{"compound": "Zn3STe2", "space_group": "C222, No. 21", "method": "DFT (PBEsol)", "unit cell volume [Å³]": 591.8, "number of formula units Z": 4}
{"compound": "SnTiBr6", "space_group": "C2/m, No. 12", "method": "vdW-DF", "unit cell volume (16 atoms) [Å³]": 554.3}
{"compound": "PbFeO(BO3)", "space_group": "Pnma, No. 62", "method": "PBE0", "unit cell volume (Z = 4) [Å³]": 358.7, "volume per atom [Å³]": 12.81}
{"compound": "HfSnS4", "space_group": "I41/a, No. 88", "method": "PET-OMat-S (machine-learned potential)", "unit cell volume (Z = 4) [Å³]": 509.6, "volume per atom [Å³]": 21.23}
{"compound": "AuGaTe2", "space_group": "I-42d, No. 122", "method": "r2SCAN+SOC", "unit cell volume (16 atoms) [Å³]": 479.5, "volume per atom [Å³]": 29.97}
{"compound": "strontium zirconate (SrZrO3)", "space_group": "R-3c, No. 167", "method": "WC", "unit cell volume (hexagonal axes, Z = 6) [Å³]": 415.0, "volume per atom [Å³]": 13.83}
{"compound": "copper aluminum ditelluride (CuAlTe2)", "space_group": "P3m1, No. 156", "method": "SevenNet-0 (machine-learned potential)", "unit cell volume (Z = 1) [Å³]": 112.1}
{"compound": "phi-Mn3Al10", "method": "DFT (r2SCAN)", "unit cell volume (26 atoms) [Å³]": 384.8, "volume per atom [Å³]": 14.80}
{"compound": "K4Al3Si3O12", "space_group": "P-43n, No. 218", "method": "DFT (r2SCAN)", "unit cell volume [Å³]": 797.3, "number of formula units Z": 2}
{"compound": "Sc3Pb2", "space_group": "R-3m, No. 166", "method": "DFT (LDA)", "unit cell volume (hexagonal axes, Z = 6) [Å³]": 755.2}
{"compound": "Ta2RuAl3", "space_group": "P63/mmc, No. 194", "method": "SevenNet-0 (machine-learned potential)", "unit cell volume (12 atoms) [Å³]": 187.5, "volume per atom [Å³]": 15.62}
{"compound": "wurtzite zinc sulfide", "space_group": "P63mc, No. 186", "method": "r2SCAN+D3(BJ)", "unit cell volume (Z = 2) [Å³]": 76.71}
{"compound": "In7GaTeSe7", "space_group": "P3m1", "method": "rev-vdW-DF2", "unit cell volume [Å³]": 478.6, "number of formula units Z": 1, "volume per atom [Å³]": 29.91}
{"compound": "Zn8S6TeSe", "space_group": "Pm, No. 6", "method": "MACE-MPA-0 (machine-learned potential)", "unit cell volume [Å³]": 347.9, "number of formula units Z": 1}
{"compound": "2D layered perovskite cesium antimony iodide", "method": "revPBE+D3", "unit cell volume [Å³]": 641.8, "number of atoms in the cell": 14}
{"compound": "Ni2Ga2Al", "space_group": "P-3m1", "method": "DFT (PBEsol)", "unit cell volume [Å³]": 67.20, "number of formula units Z": 1}